Simulation summary

When a Fe-for-Cu substitution (Fe_Cu) in Cu2Ga2Te3S [C2, monoclinic] is calculated with the study of a defect in HSE06 (with r2SCAN+rVV10's lattice and size correction), the HSE06 donor ionization energy is 0.82 eV and the deepest defect energy level above the VBM or below the CBM, whichever is closer (DFT-HSE06) is 0.74 eV.
We ran DFT (r2SCAN) on La2Zn5Al [Amm2, orthorhombic] and found that its volumetric mass density is 6.43 g/cc, its formation energy with respect to competing phases is 26 meV per atom, its cohesive energy Ec is 2.75 eV/atom and its DOS(EF) is 0.44 per eV per atom.
When cubic Laves phase PuAl2 is calculated with hybrid DFT (HSE06) (remark: not the ground state), the N(E) within ~0.2 eV of EF is 0.627 states/eV per atom, the degree of spin polarisation around EF is 56.92 % and the maximum atom-resolved spin moment is 5.267 μ_B.
When La2Sc4Ge3O2 [I4/mmm] is calculated with DFT (r2SCAN), the Bader partial charge averaged over La sites is 1.36 e, the Bader partial charge averaged over Sc sites is 1.61 e, the Bader partial charge averaged over Ge sites is -2.08 e and the Bader partial charge averaged over O sites is -1.47 e.